First-principles data

melt-quenched amorphous germanium-silicon-tellurium (32 at.% Ge, 29 at.% Si and 39 at.% Te) was studied in r2SCAN+rVV10 (remark: a learned potential made the glass), where its electronic dielectric constant equals 14.7 and its static dielectric constant equals 20.4. melt-quenched amorphous Si25.1P7.1O67.8 was studied in r2SCAN+rVV10 (remark: a learned potential made the glass), where its electronic dielectric constant equals 2.22 and its static dielectric constant equals 4.32. Within r2SCAN+rVV10, melt-quenched amorphous Al34.6Ba5.5Sr5.5O37.6N16.9 (remark: a learned potential made the glass) is found to have an electronic dielectric constant of 3.34 and a static dielectric constant of 10.9. Within r2SCAN+rVV10, melt-quenched amorphous Ta18.9Bi8.1Zn2.9Ti2.6O67.5 (remark: a learned potential made the glass) is found to have an electronic dielectric constant of 4.60 and a static dielectric constant of 21.5. Within r2SCAN+rVV10, amorphous Al79Si16Ti5 oxide (remark: a learned potential made the glass) is found to have an electronic dielectric constant of 2.85 and a static dielectric constant of 8.66. Within r2SCAN+rVV10, melt-quenched amorphous Si41.6O8.8N49.6 (remark: a learned potential made the glass) is found to have an electronic dielectric constant of 3.89 and a static dielectric constant of 8.13. melt-quenched amorphous Ti13.4Zr9.9Y7.4Lu4.6O64.7 was studied in r2SCAN+rVV10 (remark: a learned potential made the glass), where its electronic dielectric constant equals 4.72 and its static dielectric constant equals 23.3.